Calculated properties

In2Ga2Te3S (No. 65); optB86b-vdW (remark: doubtful: it includes the strain energy of another functional's geometry); total-energy difference E − E(ordered Fmm2): -2.069 meV atom⁻¹